First-principles data

Q: What does HSE give for IrCo2AgAl4 (space group R-3m)?
A: The calculated band gap is 0.00 eV.